Na2CaVO(PO4)2 (Pnma) | r2SCAN+U | net magnetization 0.1 Bohr magnetons per atom
ZrGeTe4 (Cmc21, orthorhombic), free carriers (electrons) | HSE06 + SOC | maximum power factor divided by relaxation time at room temperature 7.0 ×10¹⁰ W/(m K² s) | maximum power factor divided by relaxation time at 600 K 18 ×10¹⁰ W/(m K² s) | maximum power factor divided by relaxation time at 900 K 27 ×10¹⁰ W/(m K² s)